MoIr₃Al₂ (#123); r2SCAN; ε_2 at 0.5 eV excluding the intraband (Drude) term 35; ε_2 at 0.75 eV excluding the intraband (Drude) term 21; ε_2 at 1 eV excluding the intraband (Drude) term 18; ε_2 at 1.25 eV excluding the intraband (Drude) term 19; ε_2 at 1.5 eV excluding the intraband (Drude) term 20; ε_2 at 2 eV excluding the intraband (Drude) term 28
Ta₂OsAl₃ (#194); PBEsol; net magnetic moment μ 0.00 μB/atom
LaLu₃N₂Se₂F₂ (#8), (010) in-plane biaxial strain of +0.5%; r2SCAN; wavenumber of the lowest-lying optical phonon at the Brillouin zone centre (negative if imaginary) 64.84 cm-1; ε_∞ (isotropic average) 5.530; long-wavelength index of refraction (isotropic average) 2.352
SrHg₂Sn₂ (#11); PBEsol (remark: without LO-TO splitting); top zone-centre optical mode 159 cm-1